At the r²SCAN level, Mg3MnRh4 [Pmmm] (remark: metallic, and in good metals electrons carry most of the heat) shows a B/G ratio of 1.93, a longitudinal speed of sound of 5.50 km/s, a shear wave velocity of 3.05 km/s, an average speed of sound of 3.39 km/s, a characteristic Debye temperature Θ of 415 K and a minimum lattice thermal conductivity of 1.1 W/m·K.

At the r2SCAN+U level, Ba3Bi2FeO9 [P-3m1] (remark: metallic, and in good metals electrons carry most of the heat) shows a B/G ratio of 1.77, a longitudinal speed of sound of 5.54 km/s, a shear wave velocity of 3.14 km/s, an average speed of sound of 3.50 km/s, a characteristic Debye temperature Θ of 423 K and a minimum lattice thermal conductivity of 1.1 W/m·K.

At the r²SCAN level, Mg4CuGa5 [I4] (remark: metallic, and in good metals electrons carry most of the heat) shows a B/G ratio of 2.67, a longitudinal speed of sound of 4.28 km/s, a shear wave velocity of 2.14 km/s, an average speed of sound of 2.40 km/s, a characteristic Debye temperature Θ of 267 K and a minimum lattice thermal conductivity of 0.67 W/m·K.

According to r²SCAN, Sr2Pt4As3 [I-4m2] (remark: metallic, and in good metals electrons carry most of the heat) has a B/G ratio of 4.66, a longitudinal speed of sound of 3.68 km/s, a shear wave velocity of 1.50 km/s, an average speed of sound of 1.70 km/s, a characteristic Debye temperature Θ of 185 K and a minimum lattice thermal conductivity of 0.49 W/m·K.

At the r²SCAN level, Ca4ZrTi3Ge4O20 [P-1] shows a B/G ratio of 1.87, a longitudinal speed of sound of 6.87 km/s, a shear wave velocity of 3.84 km/s, an average speed of sound of 4.27 km/s, a characteristic Debye temperature Θ of 550 K and a minimum lattice thermal conductivity of 1.5 W/m·K.

According to r²SCAN, CaO [P63/mmc] has a B/G ratio of 1.62, a longitudinal speed of sound of 7.88 km/s, a shear wave velocity of 4.59 km/s, an average speed of sound of 5.09 km/s, a characteristic Debye temperature Θ of 632 K and a minimum lattice thermal conductivity of 1.7 W/m·K. In experiments on CaO (Fm-3m), the Debye temperature is 673 K (298 K, from elastic constants, sound velocities). In experiments on CaO (rock salt, Fm-3m), the longitudinal speed of sound is 8.12 km/s (polycrystal) and the transverse speed of sound is 4.739 km/s (273 K, Hill average of single-crystal constants, ultrasonic pulse).

At the r²SCAN level, Sr4RuO6 [R-3c] shows a B/G ratio of 1.90, a longitudinal speed of sound of 5.68 km/s, a shear wave velocity of 3.16 km/s, an average speed of sound of 3.52 km/s, a characteristic Debye temperature Θ of 427 K and a minimum lattice thermal conductivity of 1.1 W/m·K.

According to r²SCAN, Dy4PdGa12 [Im-3m] (remark: metallic, and in good metals electrons carry most of the heat) has a B/G ratio of 1.46, a longitudinal speed of sound of 4.47 km/s, a shear wave velocity of 2.67 km/s, an average speed of sound of 2.96 km/s, a characteristic Debye temperature Θ of 333 K and a minimum lattice thermal conductivity of 0.78 W/m·K.

At the r²SCAN level, IrZn2Si [P63/mmc] (remark: metallic, and in good metals electrons carry most of the heat) shows a B/G ratio of 2.36, a longitudinal speed of sound of 5.12 km/s, a shear wave velocity of 2.67 km/s, an average speed of sound of 2.98 km/s, a characteristic Debye temperature Θ of 363 K and a minimum lattice thermal conductivity of 0.97 W/m·K.

At the r2SCAN+rVV10 level, Ba2MgHfS5 [Cmc21] shows a B/G ratio of 1.82, a longitudinal speed of sound of 4.21 km/s, a shear wave velocity of 2.37 km/s, an average speed of sound of 2.64 km/s, a characteristic Debye temperature Θ of 268 K and a minimum lattice thermal conductivity of 0.58 W/m·K.

According to r²SCAN, CaRh6GeAs3 [P-6m2] (remark: metallic, and in good metals electrons carry most of the heat) has a B/G ratio of 2.61, a longitudinal speed of sound of 5.49 km/s, a shear wave velocity of 2.77 km/s, an average speed of sound of 3.10 km/s, a characteristic Debye temperature Θ of 371 K and a minimum lattice thermal conductivity of 0.99 W/m·K.

According to r²SCAN, CuNi2S4 [Fd-3m] (remark: metallic, and in good metals electrons carry most of the heat) has a B/G ratio of 2.65, a longitudinal speed of sound of 5.93 km/s, a shear wave velocity of 2.97 km/s, an average speed of sound of 3.33 km/s, a characteristic Debye temperature Θ of 398 K and a minimum lattice thermal conductivity of 1.1 W/m·K.

According to r²SCAN, Pd7ZnSb2 [I4/mmm] (remark: metallic, and in good metals electrons carry most of the heat) has a B/G ratio of 3.54, a longitudinal speed of sound of 4.43 km/s, a shear wave velocity of 2.01 km/s, an average speed of sound of 2.26 km/s, a characteristic Debye temperature Θ of 260 K and a minimum lattice thermal conductivity of 0.70 W/m·K.

At the r²SCAN level, PdAuZn2 [Fm-3m] (remark: metallic, and in good metals electrons carry most of the heat) shows a B/G ratio of 5.98, a longitudinal speed of sound of 3.86 km/s, a shear wave velocity of 1.43 km/s, an average speed of sound of 1.62 km/s, a characteristic Debye temperature Θ of 197 K and a minimum lattice thermal conductivity of 0.62 W/m·K.

At the r²SCAN level, Y2Cu5Al5 [Pmmm] (remark: metallic, and in good metals electrons carry most of the heat) shows a B/G ratio of 1.45, a longitudinal speed of sound of 6.27 km/s, a shear wave velocity of 3.76 km/s, an average speed of sound of 4.16 km/s, a characteristic Debye temperature Θ of 491 K and a minimum lattice thermal conductivity of 1.2 W/m·K.

At the r²SCAN level, Ta3Zn2N [P4132] (remark: metallic, and in good metals electrons carry most of the heat) shows a B/G ratio of 1.68, a longitudinal speed of sound of 5.44 km/s, a shear wave velocity of 3.13 km/s, an average speed of sound of 3.48 km/s, a characteristic Debye temperature Θ of 430 K and a minimum lattice thermal conductivity of 1.1 W/m·K.

At the r²SCAN level, LaIrZn2Al [Imm2] (remark: metallic, and in good metals electrons carry most of the heat) shows a B/G ratio of 3.48, a longitudinal speed of sound of 3.92 km/s, a shear wave velocity of 1.79 km/s, an average speed of sound of 2.02 km/s, a characteristic Debye temperature Θ of 224 K and a minimum lattice thermal conductivity of 0.58 W/m·K.

According to r2SCAN+rVV10, BaAg2HfSe4 [I222] has a B/G ratio of 3.18, a longitudinal speed of sound of 2.87 km/s, a shear wave velocity of 1.35 km/s, an average speed of sound of 1.52 km/s, a characteristic Debye temperature Θ of 150 K and a minimum lattice thermal conductivity of 0.34 W/m·K.

According to r²SCAN, TiMnCo4 [F-43m] (remark: metallic, and in good metals electrons carry most of the heat) has a B/G ratio of 3.22, a longitudinal speed of sound of 5.66 km/s, a shear wave velocity of 2.66 km/s, an average speed of sound of 2.99 km/s, a characteristic Debye temperature Θ of 386 K and a minimum lattice thermal conductivity of 1.1 W/m·K.

At the r2SCAN+rVV10 level, C15H13N3O2 [P-1] shows a B/G ratio of 2.04, a longitudinal speed of sound of 3.72 km/s, a shear wave velocity of 2.03 km/s, an average speed of sound of 2.26 km/s, a characteristic Debye temperature Θ of 322 K and a minimum lattice thermal conductivity of 0.99 W/m·K.

At the r2SCAN+rVV10 level, C20H17ClN2O4 [P1] shows a B/G ratio of 3.15, a longitudinal speed of sound of 3.72 km/s, a shear wave velocity of 1.76 km/s, an average speed of sound of 1.98 km/s, a characteristic Debye temperature Θ of 278 K and a minimum lattice thermal conductivity of 0.90 W/m·K.

At the r²SCAN level, ZrPdCuAl [P63mc] (remark: metallic, and in good metals electrons carry most of the heat) shows a B/G ratio of 2.45, a longitudinal speed of sound of 5.53 km/s, a shear wave velocity of 2.84 km/s, an average speed of sound of 3.18 km/s, a characteristic Debye temperature Θ of 374 K and a minimum lattice thermal conductivity of 0.97 W/m·K.

At the r2SCAN+U level, Zn2V4O9 [P-1] shows a B/G ratio of 2.54, a longitudinal speed of sound of 7.68 km/s, a shear wave velocity of 3.90 km/s, an average speed of sound of 4.37 km/s, a characteristic Debye temperature Θ of 603 K and a minimum lattice thermal conductivity of 1.8 W/m·K.

According to r2SCAN+rVV10, BaGa2GeSe6 [P1] has a B/G ratio of 2.09, a longitudinal speed of sound of 3.28 km/s, a shear wave velocity of 1.77 km/s, an average speed of sound of 1.98 km/s, a characteristic Debye temperature Θ of 197 K and a minimum lattice thermal conductivity of 0.43 W/m·K.